Simulation summary

[r2SCAN meta-GGA] hexagonal Y3WO6(BO3) [P63]: wavenumber of the most intense infrared band = 1344 1/cm, integrated IR intensity (strongest peak) = 2360 km/mol, total integrated IR intensity = 13416 km/mol, ωLO,max = 1382 1/cm
[r2SCAN meta-GGA] rhombohedral K2Zr3OF12 [R-3m]: wavenumber of the most intense infrared band = 470 1/cm, integrated IR intensity (strongest peak) = 1280 km/mol, total integrated IR intensity = 6863 km/mol, ωLO,max = 688 1/cm
[r2SCAN meta-GGA] orthorhombic SrTiSi2O7 [Cmcm]: wavenumber of the most intense infrared band = 951 1/cm, integrated IR intensity (strongest peak) = 2172 km/mol, total integrated IR intensity = 8894 km/mol, ωLO,max = 1304 1/cm
[r2SCAN+rVV10 and r2SCAN] orthorhombic Sr3SbP [Pnma]: wavenumber of the most intense infrared band = 230 1/cm, integrated IR intensity (strongest peak) = 380 km/mol, total integrated IR intensity = 1733 km/mol, ωLO,max = 283 1/cm
[r2SCAN meta-GGA] orthorhombic yttrium orthoaluminate [Cmcm]: wavenumber of the most intense infrared band = 331 1/cm, integrated IR intensity (strongest peak) = 404 km/mol, total integrated IR intensity = 3634 km/mol, ωLO,max = 943 1/cm
[r2SCAN and HSE06] trigonal CaIrTeO6 [P-31c]: wavenumber of the most intense infrared band = 486 1/cm, integrated IR intensity (strongest peak) = 3379 km/mol, total integrated IR intensity = 5666 km/mol, ωLO,max = 696 1/cm
[r2SCAN meta-GGA] TaMnFeGe [F-43m]: wavenumber of the most intense infrared band = 235 1/cm, integrated IR intensity (strongest peak) = 4831 km/mol, total integrated IR intensity = 5417 km/mol, ωLO,max = 348 1/cm
[r2SCAN+U and HSE06] K2NiF4-type K2FeF4: wavenumber of the most intense infrared band = 425 1/cm, integrated IR intensity (strongest peak) = 364 km/mol, total integrated IR intensity = 1292 km/mol, ωLO,max = 484 1/cm
[r2SCAN meta-GGA] hexagonal yttrium hydroxide [P63/m]: wavenumber of the most intense infrared band = 171 1/cm, integrated IR intensity (strongest peak) = 1373 km/mol, total integrated IR intensity = 3121 km/mol, ωLO,max = 3803 1/cm
[r2SCAN+U and HSE06] monoclinic AgFeSi2O6 [C2/c]: wavenumber of the most intense infrared band = 866 1/cm, integrated IR intensity (strongest peak) = 1651 km/mol, total integrated IR intensity = 8862 km/mol, ωLO,max = 1121 1/cm
[r2SCAN meta-GGA] orthorhombic Y2GaSbO7 [Imma]: wavenumber of the most intense infrared band = 347 1/cm, integrated IR intensity (strongest peak) = 1514 km/mol, total integrated IR intensity = 8718 km/mol, ωLO,max = 773 1/cm
[r2SCAN+rVV10 and HSE06] monoclinic gadolinium sesquichloride [C2/m]: wavenumber of the most intense infrared band = 192 1/cm, integrated IR intensity (strongest peak) = 112 km/mol, total integrated IR intensity = 719 km/mol, ωLO,max = 244 1/cm
[r2SCAN+U and HSE06] monoclinic Sr4LaMn5O13 [Pm]: wavenumber of the most intense infrared band = 590 1/cm, integrated IR intensity (strongest peak) = 2539 km/mol, total integrated IR intensity = 22355 km/mol, ωLO,max = 768 1/cm
[r2SCAN+rVV10 and r2SCAN] orthorhombic MgCl2·H2O [Pnma]: wavenumber of the most intense infrared band = 3617 1/cm, integrated IR intensity (strongest peak) = 1301 km/mol, total integrated IR intensity = 3682 km/mol, ωLO,max = 3668 1/cm
[r2SCAN meta-GGA] rhombohedral AuOF [R-3]: wavenumber of the most intense infrared band = 664 1/cm, integrated IR intensity (strongest peak) = 162 km/mol, total integrated IR intensity = 635 km/mol, ωLO,max = 682 1/cm
[r2SCAN and HSE06] tetragonal BaGd2PtO5 [P4/mbm]: wavenumber of the most intense infrared band = 590 1/cm, integrated IR intensity (strongest peak) = 1546 km/mol, total integrated IR intensity = 7162 km/mol, ωLO,max = 712 1/cm
[r2SCAN and HSE06] half-Heusler GdNiBi: wavenumber of the most intense infrared band = 155 1/cm, integrated IR intensity (strongest peak) = 281 km/mol, total integrated IR intensity = 285 km/mol, ωLO,max = 167 1/cm
[r2SCAN+rVV10 and r2SCAN] rhombohedral TlDyS2 [R-3m]: wavenumber of the most intense infrared band = 178 1/cm, integrated IR intensity (strongest peak) = 1267 km/mol, total integrated IR intensity = 1941 km/mol, ωLO,max = 291 1/cm
[r2SCAN meta-GGA] orthorhombic KLiO [Cmce]: wavenumber of the most intense infrared band = 592 1/cm, integrated IR intensity (strongest peak) = 261 km/mol, total integrated IR intensity = 1050 km/mol, ωLO,max = 694 1/cm
[r2SCAN meta-GGA] orthorhombic TcP3 [Pnma]: wavenumber of the most intense infrared band = 233 1/cm, integrated IR intensity (strongest peak) = 1125 km/mol, total integrated IR intensity = 3316 km/mol, ωLO,max = 511 1/cm
[r2SCAN meta-GGA] Hf(P2S6)2 [I41/a]: wavenumber of the most intense infrared band = 549 1/cm, integrated IR intensity (strongest peak) = 1750 km/mol, total integrated IR intensity = 6992 km/mol, ωLO,max = 627 1/cm
[r2SCAN+U and HSE06] rhombohedral MgMn(CO3)2 [R-3]: wavenumber of the most intense infrared band = 1424 1/cm, integrated IR intensity (strongest peak) = 5610 km/mol, total integrated IR intensity = 7574 km/mol, ωLO,max = 1589 1/cm